Compound & Space group & Case & Theory & Remark & Result \\
\hline
C & - & Sb migration by the vacancy mechanism, diamond-cubic, on C's site, paired with a vacancy of C, charge -1 & RPA+ on HSE06's orbitals & r2SCAN's barrier changed by -0.91 eV from the smaller supercell to the larger, so it may not be converged in the cell's size; r2SCAN's value in the smaller cell, where this and the later corrections are taken, differs from the larger cell's by 0.60 eV; HSE06's own value at that k-point differs by 0.70 eV from that with the cell's usual sampling, so the defect's levels disperse or its state differs; The program warned of gap_may_close; this method missed its lab check & barrier to long-range migration in 3D 10.25 eV \\
GaP & - & B migration by the interstitial mechanism, zinc-blende, charge +1 & RPA+ on r2SCAN's orbitals & - & barrier to long-range migration in 3D 0.82 eV \\
gallia & - & migration of the Mo interstitial, β-phase, charge state +4, unpaired electrons: 2 & RPA+ on HSE06's orbitals & r2SCAN's barrier changed by +0.31 eV from the smaller supercell to the larger, so it may not be converged in the cell's size; In r2SCAN a form with the displaced host atom further from the guest, or the host further rearranged, lies up to 0.3 eV below the lowest compact form; r2SCAN's value in the smaller cell, where this and the later corrections are taken, differs from the larger cell's by 0.32 eV; this method missed its lab check & migration energy along the [0 0 1] direction 1.37 eV \\
hafnium dioxide & #29 & migration of the Ru interstitial, polar orthorhombic, charge state +1, unpaired electrons: 1 & HSE06 & - & migration energy along [0 0 1] 2.54 eV \\